{"compound": "V3TiO9", "space_group": "Cc", "method": "r2SCAN+U and HSE06", "remark": "signs depend on the cell's orientation", "e11 coefficient [C/m²]": -0.24, "e12 coefficient [C/m²]": -0.16, "e13 coefficient [C/m²]": 0.01, "e15 coefficient [C/m²]": -0.10, "e24 coefficient [C/m²]": 0.02, "e26 coefficient [C/m²]": 0.11}
{"compound": "BiInSr4", "space_group": "Pmmn", "method": "HSE06", "theoretical energy gap including spin-orbit interaction [eV]": 0.00}